r2SCAN+rVV10 predicts that CuGa3As2Te2 (P-4m2) has a unit-cell volume of 197.3 Å³ and a number of atoms in the cell of 8.
r2SCAN predicts that CaMn2Ge2 (I4/mmm) has a unit-cell volume of 188.9 Å³, a number of formula units Z of 2 and a volume per atom of 18.89 Å³.
N12 predicts that Ga4Al2N4SbP (Cm) has a unit-cell volume (24 atoms) of 339.4 Å³.
PBEsol gives MnCoAs4 (P2/m) a unit-cell volume (6 atoms) of 89.98 Å³.
SevenNet-l3i5 (machine-learned potential) gives Au2C3I (R-3m) a unit-cell volume (hexagonal axes) of 559.1 Å³ and a number of atoms in the cell of 36.
r2SCAN gives KMg5Sn2 (R-3m) a unit-cell volume (hexagonal axes) of 660.2 Å³ and a number of atoms in the cell of 24.
r2SCAN predicts that Ac2Sn2O7 (Fd-3m) has a unit-cell volume (88 atoms) of 1305 Å³.
PBE gives RhCu3Al8 (C2) a unit-cell volume (Z = 2) of 364.1 Å³ and a volume per atom of 15.17 Å³.